First-principles data

At the r²SCAN+rVV10 level, K3Ag2Br7 (space group I4/mmm, no. 139) shows an Im ε_inter at ħω = 3 eV of 0.16 and an Im ε_inter at ħω = 5 eV of 0.75.
According to r²SCAN with HSE06 band edges, Ta on Al's site in AlTaO4 (space group Pbcn) (remark: further charges may be stable) has a 0–0 transition energy for hole capture starting from charge state +1 of 3.99 eV, an E_rel (h⁺ capture at q = +1) of 1.09 eV, a mean energy of the phonons coupled to hole capture by a centre of charge +1 of 76 meV, a lower bound to the Huang-Rhys S factor for hole capture at a centre in charge state +1 of 14.3, a classical barrier ΔEb for non-radiative hole capture in the +1 charge state of 1.92 eV and a peak photon energy emitted if hole capture by the +1 charge state is radiative of 2.90 eV.
At the r²SCAN+rVV10 shifted to the HSE06 gap level, C14H15N3O4 (space group P-1, no. 2) shows a static refractive index n(0) of 1.90, an electronic part of the relative permittivity (εel) of 3.62, a n(589 nm) of 2.08, a birefringence in the long-wavelength limit of 0.739, a Δn at 589 nm of 1.087 and an E_onset (direct absorption, α = 1/μm) of 2.63 eV.
At the r2SCAN meta-GGA level, Nb3In on 6H-SiC(0001) shows an interface energy of 1.35 J/m^2.
According to r2SCAN meta-GGA, SmPd2Al3 (space group P6/mmm) has a temperature coefficient of resistance (TCR) at 300 K of 0.36 % per K, an electrical resistivity at 77 K of 2.4 uOhm cm, a resistivity of a 8 nm nanowire along the most favorable of the three axes at 300 K of 24 uOhm cm, a 300 K current-weighted mean free path of conduction electrons of 10 nm, a Drude scattering time τ at 300 K of 11 fs and a Wiedemann–Franz electronic thermal conductivity at 300 K of 49 W/m-K.
At the r2SCAN meta-GGA level, a random alloy of LiNb0.875Ta0.125O3 (space group R3c) shows a mean nearest-neighbour Nb–O distance of 2.01 Å and a mean nearest-neighbour Ta–O distance of 2.00 Å.
According to r2SCAN meta-GGA, NbRh3Zn2 (space group Cmmm, no. 65) (remark: metallic, and in good metals electrons carry most of the heat) has a ratio of bulk to shear moduli (K/G) of 2.90, a vl of 5.41 km/s, a transverse elastic wave velocity vt of 2.63 km/s, a Debye-averaged speed of sound of 2.96 km/s, a characteristic Debye temperature Θ of 363 K and a minimum lattice thermal conductivity of 1.0 W/m-K.
According to r²SCAN+rVV10, TaTe3 (space group P21/m, no. 11) has a DOS at the Fermi level of 0.19 per eV per atom.
According to r2SCAN meta-GGA, Gd3YO6 (space group Cmc21, no. 36) has a splitting between the top valence band and the next same-spin band of 0.04 eV.
At the HSE06 hybrid DFT level, Mg2MnSnO6 (space group R3, no. 146) shows a calculated E_gap of 4.2 eV.
According to r²SCAN+rVV10, CaEuI4 (space group P2/m, no. 10) has an energy above the convex hull of 10 meV atom⁻¹, an atomisation energy per atom of 3.58 eV per atom, a ρ of 4.60 g cm⁻³ and a formation energy E_f calculated with spin–orbit coupling (SOC) of -1.822 eV per atom.
According to r2SCAN meta-GGA, PtCu2Zn6 (space group P-3m1) has a DOS at the Fermi level of 0.19 per eV per atom.
According to r²SCAN+rVV10 with HSE06 band edges, a Mg(0001) (P63/mmc) contact to RuAl2(001) (Fddd) (remark: this method failed a lab check: a barrier's change between two metals on one substrate) has a barrier height ΦBn of 0.711 eV and a barrier height ΦBp of -0.117 eV.
According to HSE06+SOC, electron transport in Mg6Se5S (space group C2/m, no. 12) has a Seebeck coefficient α for a doping density of 1e+18/cm³ at 600 K of -525 uV/K, a Seebeck coefficient α for a doping density of 1e+19/cm³ at 600 K of -329 uV/K and a Seebeck coefficient α for a doping density of 1e+20/cm³ at 600 K of -148 uV/K.
According to r²SCAN+SOC, LaFeIn2 (space group Cmcm, no. 63) has a Fe orbital moment for magnetization along the b axis of 0.076 μB, a La orbital moment for magnetization along the c axis of 0.000 μB and a Fe orbital moment for magnetization along the c axis of 0.065 μB.
According to r2SCAN meta-GGA, Na2UO4 (space group Pbam, no. 55) has a principal EFG component Vzz at the Na site of -0.60 ×10²¹ V/m², an electric field gradient asymmetry η at the sodium nucleus of 0.60, a Na quadrupolar coupling constant CQ (absolute value) of 1.51 MHz, a highest NQR transition frequency for Na of 0.800 MHz, a principal EFG component Vzz at the U site of -84.3 ×10²¹ V/m² and an electric field gradient asymmetry η at the uranium nucleus of 0.12.